Crystal  Symmetry  Case  Method  Result
YInTe3  R3m  -  r2SCAN+rVV10  total magnetic moment per atom 0.00 μB/atom
V2O4F  Cc  -  r2SCAN+U  θ_CW -6.3 K
ordered RuCl2.5I0.5  Amm2  substitutional Sn impurity at the Ru site (SnRu), on 1 of 8 sublattice sites  r2SCAN+rVV10  ΔE_sub -0.94 eV
K2PuSe3  C2/m  -  hybrid DFT (HSE06)  computed energy gap 1.31 eV
lithium ditungstate  P-1  interstitial H atom (H(i))  hybrid DFT (HSE06)  ε(0/+) − E_v 3.57 eV; E_c − ε(0/+) 1.54 eV; ε(−/0) − E_v 4.79 eV; E_c − ε(−/0) 0.32 eV
Sr3CoN3  P63/m  T/K = 600  DFT (r2SCAN)  κ_L along a in a single 100 nm grain 1.6 W/mK; lattice contribution to the thermal conductivity along b within one grain of size 100 nm 1.6 W/mK; lattice thermal conductivity along the c axis within a single 100 nm grain 2.6 W/mK
CuVO3  Im-3  -  PBEsol+DMFT  highest long-lived on-site d-electron moment in the paramagnetic (PM) phase 0.645 μ_B; maximum instantaneous local moment of a d shell 1.531 μ_B; mass enhancement m*/m 3.204
LuYNiRh  F-43m  (331) facet, spin-paired calculation  DFT (r2SCAN)  surface formation energy 1.40 J/m²
Sr5Cd2Sb5F  Cmcm  -  r2SCAN+rVV10  CIE 1976 lightness 68; CIE a* 2; yellowness (b*) -5; chroma (C*_ab) 6
Mn6Sb2S9  P-31m  -  r2SCAN+rVV10, with HSE06's ε∞  ε(0) 42.8
tetragonal Sn(100)/cubic YMg(100) interface  -  -  r2SCAN+rVV10  work of separation (WoS) 2.33 J/m²; shortest film–substrate distance 2.95 Å; interfacial contact potential 1.04 eV
double perovskite LiLa2OsO6  -  -  r2SCAN and HSE06  highest LO frequency of the IR-active modes 684 1/cm